DFT results

compound, space group, system, functional, remark, result
(GaxAs1−x)2O3 (x = 0.625), C2/m, chemically disordered alloy, r2SCAN, "The cell didn't keep the structure that is given, since its atoms moved up to 1.5 Å from their sites, so its values are those of a distorted form", avg. interatomic distance for bonded Ga–O pairs 2.04 angstrom; avg. interatomic distance for bonded As–O pairs 2.21 angstrom
CdxGe1−xTe (x = 0.629), F-43m, chemically disordered alloy, r2SCAN+rVV10, "The cell didn't keep the structure that is given, since its atoms moved up to 1.2 Å from their sites and it was strained by 14%, so its values are those of a distorted form", avg. interatomic distance for bonded Cd–Te pairs 2.85 angstrom; avg. interatomic distance for bonded Ge–Te pairs 2.88 angstrom